First-principles data

Be2Cu4SiGeSe8 in Imm2, #44 was studied in PET-OMAD-S (machine-learned potential), where its unit-cell volume equals 630.5 Å³ and its number of formula units Z equals 2.

Within LDA, diamond-cubic germanium in Fd-3m, #227 is found to have a unit cell volume (8 atoms) of 182.9 Å³ and a volume per atom of 22.86 Å³.

Within r²SCAN, Y2Ni4PtAs3 in P-4m2, #115 is found to have a unit cell volume (10 atoms) of 158.8 Å³ and a volume per atom of 15.88 Å³.

Within r²SCAN, LiYPtGe2 in I-4m2, #119 is found to have a unit cell volume (10 atoms) of 176.5 Å³ and a volume per atom of 17.65 Å³.

W2O2ClF5 in C2/m was studied in r2SCAN+rVV10, where its unit cell volume (20 atoms) equals 276.8 Å³.

Within r2SCAN+U, Li3CuMn8O16 in Pmm2 is found to have a unit-cell volume of 285.6 Å³ and a number of formula units Z of 1.

Rb5AuBi2 in C2/m, #12 was studied in r2SCAN+rVV10, where its conventional cell volume (Z = 4) equals 1437 Å³ and its volume per atom equals 44.91 Å³.

Within PET-MAD-S 1.6 (machine-learned potential), InTe (indium monotelluride) in F-43m, #216 is found to have a volume of the unit cell (8 atoms) of 331.3 Å³ and a volume per atom of 41.41 Å³.

Within r²SCAN, Rh2TiGe in I4/mmm, #139 is found to have a unit cell volume of 112.6 Å³ and a number of formula units Z of 2.

In2Sb in P63/mmc, #194 was studied in TM, where its conventional cell volume equals 154.5 Å³ and its number of formula units Z equals 2.

Within PET-OMat-S (machine-learned potential), Ru4Ir in I4/mmm, #139 is found to have a unit-cell volume (10 atoms) of 139.5 Å³.

Within r2SCAN+rVV10, La2PdAg2Bi4 in P4mm, #99 is found to have a conventional cell volume (9 atoms) of 240.1 Å³.

Within r²SCAN, Ba2PdH2S10O34 in P-1 is found to have a cell volume V (49 atoms) of 678.2 Å³ and a volume per atom of 13.84 Å³.

Within HSE12, Hf2Fe2IrRhIn2 in P-4m2, #115 is found to have a cell volume of 126.9 Å³ and a number of formula units Z of 1.

zinc-blende ZnS in F-43m was studied in r2SCAN+rVV10, where its unit cell volume (8 atoms) equals 154.7 Å³ and its volume per atom equals 19.34 Å³.

Within r²SCAN, Ba2TiO4 in P21/c is found to have a conventional cell volume (Z = 4) of 497.6 Å³ and a volume per atom of 17.77 Å³.

BaSrCaMoO6 in F-43m, #216 was studied in r²SCAN, where its unit cell volume (40 atoms) equals 576.4 Å³.

Within r2SCAN+D3(BJ), BiOI (bismuth oxide iodide) in C2/m, #12 is found to have a volume of the conventional unit cell (12 atoms) of 321.6 Å³ and a volume per atom of 26.80 Å³.

BaLa in Cmmm was studied in MACE-MPA-0 (machine-learned potential) (remark: doubtful: it relaxed to a cell whose proportions differ from the given one's by over 8%), where its unit-cell volume (Z = 2) equals 189.8 Å³ and its volume per atom equals 47.45 Å³.

Na2SCl4IBr in I4 was studied in PBEsol+D3, where its unit cell volume equals 470.4 Å³ and its number of formula units Z equals 2.

ZrSi2O6 in C2/c, #15 was studied in r²SCAN, where its conventional cell volume (72 atoms) equals 957.6 Å³.

TaTiC2 in P4/mmm, #123 was studied in PET-MAD-S 1.6 (machine-learned potential), where its cell volume V equals 42.71 Å³ and its number of atoms in the cell equals 4.

Nb3Sb in Pm-3n, #223 was studied in LAK, where its volume of the unit cell (Z = 2) equals 155.3 Å³ and its volume per atom equals 19.41 Å³.

Within r²SCAN, AgAu2Sn in Cmc21 is found to have a unit cell volume of 320.7 Å³, a number of formula units Z of 4 and a volume per atom of 20.04 Å³.

Within PET-OMat-S (machine-learned potential), chalcopyrite silver gallium telluride is found to have a cell volume V (16 atoms) of 507.6 Å³.

Within HSE, In4AlN2P3 in R3m is found to have a conventional cell volume (hexagonal axes) of 605.9 Å³, a number of atoms in the cell of 30 and a volume per atom of 20.20 Å³.

Li2AgAl in Fm-3m, #225 was studied in GGA-PBE, where its volume of the unit cell equals 246.4 Å³ and its number of atoms in the cell equals 16.

Within r2SCAN+rVV10, BaSrPdZn in R3m, #160 is found to have a cell volume (hexagonal axes, 12 atoms) of 418.9 Å³ and a volume per atom of 34.91 Å³.

Within GGA-PBEsol, Be12Ni in I4/mmm, #139 is found to have a cell volume V of 210.9 Å³ and a number of atoms in the cell of 26.

Within r2SCAN+rVV10, Mg6Cu16Si7 in Fm-3m, #225 is found to have a unit cell volume of 1540 Å³ and a number of formula units Z of 4.

Mg2In2Br5Cl in I4/mmm, #139 was studied in r²SCAN, where its unit-cell volume equals 573.5 Å³ and its number of formula units Z equals 2.

Li3Au3H4F2 in Cm was studied in LDA, where its unit cell volume equals 254.4 Å³, its number of atoms in the cell equals 24 and its volume per atom equals 10.60 Å³.